{"compound": "Tl2Mg2US6", "space_group": "C2/m", "method": "r2SCAN+rVV10", "formation energy per atom [eV per atom]": -1.21}
{"compound": "K2PbSnCl6", "space_group": "R3, rhombohedral", "method": "r2SCAN+rVV10", "formation energy per atom [eV per atom]": -1.70}
{"compound": "Cr2Mn", "space_group": "Cmcm, orthorhombic", "method": "DFT-r2SCAN", "formation energy per atom [eV per atom]": 0.02}
{"compound": "NaHClF", "space_group": "Pmn2_1, orthorhombic", "method": "r2SCAN+D3(BJ)-ATM", "formation energy per atom [eV per atom]": -1.89}
{"compound": "Rh1.5Co0.5MnAl", "space_group": "Fm-3m, cubic", "system": "disordered solid solution", "method": "DFT-r2SCAN", "formation energy per atom [eV per atom]": -0.71}
{"compound": "chalcopyrite AgGaS2", "space_group": "I-42d, tetragonal", "method": "r2SCAN+rVV10", "formation energy per atom [eV per atom]": -0.62, "experiment": "formation enthalpy = -302.8 kJ/mol, or -0.7846 eV/atom (298 K, EMF)"}
{"compound": "Ca2CdPBi", "space_group": "Cmc21", "method": "DFT-HSE06", "remark": "doubtful: it includes the strain energy of another functional's geometry", "formation energy per atom [eV per atom]": -0.84}
{"compound": "Fe3Co2Pt4", "space_group": "C2/m", "method": "DFT-r2SCAN", "formation energy per atom [eV per atom]": -0.26}
{"compound": "ordered Mg0.5Zn0.5Se", "space_group": "P3m1, trigonal", "method": "DFT-PBEsol", "formation energy per atom [eV per atom]": -0.92}
{"compound": "Li2MnOF3", "space_group": "P4_1, tetragonal", "method": "r2SCAN+U", "formation energy per atom [eV per atom]": -2.79}
{"compound": "X1-La2SiO5", "method": "DFT-r2SCAN", "formation energy per atom [eV per atom]": -3.60}
{"compound": "Ga11Se16", "space_group": "P-4m2", "method": "DFT-r2SCAN", "formation energy per atom [eV per atom]": -0.54}